{"compound": "BrCl2CsPb perovskite", "space_group": "P4/mmm", "method": "PBEsol", "conventional cell volume [Å³]": 186.2, "number of formula units Z": 1}
{"compound": "NbAuZnGa", "space_group": "Pmmm", "method": "r²SCAN", "conventional cell volume (4 atoms) [Å³]": 64.08}
{"compound": "N32SiZr31", "space_group": "Pm-3m", "method": "r²SCAN", "conventional cell volume (64 atoms) [Å³]": 766.1, "volume per atom [Å³]": 11.97}
{"compound": "Al2BeNi4Si3", "space_group": "P3m1", "method": "PBEsol", "conventional cell volume (10 atoms) [Å³]": 121.0}
{"compound": "Pb3Zn2Te5", "space_group": "I-4m2", "method": "r²SCAN", "conventional cell volume [Å³]": 776.4, "number of formula units Z": 2, "volume per atom [Å³]": 38.82}
{"compound": "K2O4OsRb", "space_group": "I-4m2", "method": "r²SCAN+rVV10", "conventional cell volume [Å³]": 287.8, "number of formula units Z": 2}
{"compound": "AlGa", "space_group": "R-3m", "method": "PET-OMat-S (machine-learned potential)", "conventional cell volume (hexagonal axes) [Å³]": 105.3, "number of formula units Z": 3}
{"compound": "HLiO6Ta2", "space_group": "R3", "method": "MACE-MPA-0 (machine-learned potential)", "conventional cell volume (hexagonal axes, Z = 3) [Å³]": 298.2}
{"compound": "Co4Ge6Mn", "space_group": "I-42m", "method": "r²SCAN", "conventional cell volume (22 atoms) [Å³]": 317.0}
{"compound": "ordered W0.75Mo0.25", "space_group": "Pm-3m", "method": "PBEsol", "conventional cell volume (4 atoms) [Å³]": 63.60}
{"compound": "SnV", "space_group": "I4/mmm", "method": "r²SCAN", "conventional cell volume [Å³]": 152.0, "number of atoms in the cell": 8}
{"compound": "Au2GaBO4", "space_group": "I-4", "method": "r²SCAN", "conventional cell volume (Z = 2) [Å³]": 183.7, "volume per atom [Å³]": 11.48}
{"compound": "HgPb2Se5Sn2", "space_group": "Cm", "method": "MACE-MPA-0 (machine-learned potential)", "remark": "doubtful: the cells may differ in a second way, such as a distortion that only some of them made, so their differences needn't come from the stated change", "conventional cell volume [Å³]": 563.9, "number of atoms in the cell": 20}
{"compound": "AuGe2K", "space_group": "P4/mmm", "method": "HSE06", "conventional cell volume [Å³]": 180.9, "number of formula units Z": 1, "volume per atom [Å³]": 45.22}
{"compound": "Cs2Na2Se4Th", "space_group": "C2/m", "method": "r²SCAN+rVV10", "conventional cell volume [Å³]": 587.5, "number of formula units Z": 2}
{"compound": "Al2Ga3P2Sb3", "space_group": "Cm", "method": "PET-OMat-S (machine-learned potential)", "conventional cell volume (20 atoms) [Å³]": 519.9}
{"compound": "Pd2SbSiSr", "space_group": "I4mm", "method": "HSE06", "conventional cell volume [Å³]": 208.5, "number of formula units Z": 2}
{"compound": "Cd4S3Se", "space_group": "P3m1", "method": "r²SCAN", "conventional cell volume (8 atoms) [Å³]": 209.8, "volume per atom [Å³]": 26.23}
{"compound": "GaInN2", "space_group": "Cm", "method": "PET-MAD-S 1.6+D3(BJ) (machine-learned potential)", "conventional cell volume [Å³]": 316.5, "number of formula units Z": 6, "volume per atom [Å³]": 13.19}
{"compound": "BaGa2", "space_group": "Fd-3m", "method": "PBEsol", "conventional cell volume (24 atoms) [Å³]": 569.8, "volume per atom [Å³]": 23.74}
{"compound": "N3Ta2Zr", "space_group": "P-62c", "method": "PET-OMat-S (machine-learned potential)", "conventional cell volume (12 atoms) [Å³]": 144.9}
{"compound": "Pt6SbTa", "space_group": "P4/mmm", "method": "PBEsol", "conventional cell volume (8 atoms) [Å³]": 128.0, "volume per atom [Å³]": 16.01}
{"compound": "ClH2La", "space_group": "R-3m", "method": "r²SCAN+D4", "conventional cell volume (hexagonal axes, Z = 6) [Å³]": 417.3}
{"compound": "rock-salt HfN", "space_group": "Fm-3m", "method": "LDA", "conventional cell volume (Z = 4) [Å³]": 88.95}